## InGa3P3As (Amm2)
hybrid DFT (HSE06) results
lowest ω_opt(Γ) (< 0 if imaginary): 63.03 cm⁻¹

## Mo3Ru2Ni (P-6m2)
hybrid DFT (HSE06) results
lowest ω_opt(Γ) (< 0 if imaginary): 64.90 cm⁻¹

## ZnHOF (R3m), started as R3m
r2SCAN+D3(BJ)-ATM results
lowest ω_opt(Γ) (< 0 if imaginary): 165.1 cm⁻¹
average high-frequency dielectric constant: 2.582
n∞ (orientational average): 1.607
linear birefringence (e-ray index minus o-ray index): -0.064

## KRhSe2 (R3m), (0001) plane strained biaxially by +3%
DFT (r2SCAN) results
lowest ω_opt(Γ) (< 0 if imaginary): 99.23 cm⁻¹

## Pb2ZrHfO6 (R3m)
DFT (PBEsol) results
lowest ω_opt(Γ) (< 0 if imaginary): -78.61 cm⁻¹

## Rb2CP2 (C2/m)
DFT (r2SCAN) results
lowest ω_opt(Γ) (< 0 if imaginary): 11.81 cm⁻¹
average high-frequency dielectric constant: 3.607
n∞ (orientational average): 1.899

## Ta2W3Nb2 (R-3m)
DFT (PBEsol) results
lowest ω_opt(Γ) (< 0 if imaginary): 125.1 cm⁻¹

## Mg3WAs3 (Cmcm)
DFT (PBEsol) results
lowest ω_opt(Γ) (< 0 if imaginary): -68.20 cm⁻¹

## CsCl-type NiMn, [111] axis strained uniaxially by +4.5%
AM05 results
lowest ω_opt(Γ) (< 0 if imaginary): 219.8 cm⁻¹

## BaCu2SiS3Se (P1)
DFT (PBEsol) results
lowest ω_opt(Γ) (< 0 if imaginary): 43.26 cm⁻¹
average high-frequency dielectric constant: 6.843
n∞ (orientational average): 2.616

## ZrFe2Ge (Fm-3m)
DFT (LDA) results
lowest ω_opt(Γ) (< 0 if imaginary): 213.6 cm⁻¹

## GaAl5SbAs5 (P3m1), (0001) plane strained biaxially by -4.5%
GFN1-xTB (tight binding) results
lowest ω_opt(Γ) (< 0 if imaginary): -41.40 cm⁻¹

## Ag2ZnSnS4 (I-42m)
DFT (r2SCAN) results
lowest ω_opt(Γ) (< 0 if imaginary): 44.23 cm⁻¹
κl,avg (300 K): 1.467 W m⁻¹ K⁻¹
phonon thermal conductivity κph in the plane normal to c at 300 K: 1.749 W m⁻¹ K⁻¹
lattice thermal conductivity κL along c at 300 K: 0.904 W m⁻¹ K⁻¹
mean κ_lat of the monoisotopic crystal at T = 300 K: 1.479 W m⁻¹ K⁻¹

## SrPbC4N4S4 (C2), constrained to the BaPbC4N4S4 lattice
DFT (r2SCAN) results
lowest ω_opt(Γ) (< 0 if imaginary): 23.05 cm⁻¹

## Bi2SO6 (C2/c)
r2SCAN+D3(BJ) results
lowest ω_opt(Γ) (< 0 if imaginary): 65.68 cm⁻¹
average high-frequency dielectric constant: 4.859
n∞ (orientational average): 2.204

## chalcopyrite CuInSe2 (I-42d), -0.8% uniaxial strain along [110]
DFT (r2SCAN) results
lowest ω_opt(Γ) (< 0 if imaginary): 57.75 cm⁻¹
κl,avg (300 K): 7.639 W m⁻¹ K⁻¹
phonon thermal conductivity κph in the plane normal to c at 300 K: 7.595 W m⁻¹ K⁻¹
lattice thermal conductivity κL along c at 300 K: 7.727 W m⁻¹ K⁻¹
mean κ_lat of the monoisotopic crystal at T = 300 K: 7.682 W m⁻¹ K⁻¹
measured: unstrained CuInSe2 (I-42d): thermal conductivity = 0.086 W/(cm K) (273 K); unstrained CuInSe2 (chalcopyrite, I-42d): thermal conductivity = 3.7 W/(m K) (300 K)